* HfTi5C4 [C2/m]: r2SCAN meta-GGA states at Fermi level with spin-orbit coupling 0.57 per eV per atom, cohesive energy with spin-orbit coupling 6.79 eV/atom
* Cd4Te3Se [Pmm2], substitutional F on the Te site, growth environment most conducive to this defect, lattice site 1c (0.5, 0, 0.26): r²SCAN+rVV10 with HSE06 band edges formation energy with Fermi level in mid gap 1.09 eV
* Ca5PdPt2 [I4/mcm]: r2SCAN meta-GGA permittivity at 633 nm (ε1) -5.4, permittivity at 633 nm (ε2) 13
* Rb2InScS4 [P-3m1]: WC hole mass (harmonic mean over directions) 0.582 m_e
* Mg2RhIn [I-4m2]: r2SCAN meta-GGA interband ε2 (0.5 eV) 9.0, interband ε2 (0.75 eV) 13, interband ε2 (1 eV) 15, interband ε2 (1.25 eV) 18, interband ε2 (1.5 eV) 12, interband ε2 (2 eV) 23
* Li2Ni5O10 [C2/m]: r²SCAN+U effective density of valence states at 300 K 1.8e+20 per cm³, distance to the next valence band of its spin 0.31 eV, distance to the valence top of the other spin 0.93 eV
* InGa4As2Sb3 [R3m], -1.5% [0001] uniaxial strain: HSE06 hybrid DFT volume 27.4 Å³ per atom
* ZrIrGa2 [Cmcm]: r2SCAN meta-GGA shear modulus 64.9 GPa, Young's modulus 172 GPa, Poisson ratio 0.32, density 10.6 g/cm³, hydrostatic bulk modulus 159 GPa, universal anisotropy index 0.95
* NiGa2S4 [C2/m], biaxial ε_∥ = -1.5%, (001) plane: HSE06+D3(BJ) largest spin moment on one atom 1.466 μB
* Hf2TiSSe5 [P3m1], biaxial ε_∥ = +0.5%, (0001) plane: r²SCAN+D3(BJ) calculated band gap 0.23 eV
* La6Ge2Si [Immm]: r2SCAN meta-GGA interband ε2 (0.5 eV) 70, interband ε2 (0.75 eV) 45, interband ε2 (1 eV) 32, interband ε2 (1.25 eV) 31, interband ε2 (1.5 eV) 26, interband ε2 (2 eV) 23
* MgZnGeO4 [Cmc21]: DFT-LDA hole mass (harmonic mean over directions) 1.519 m_e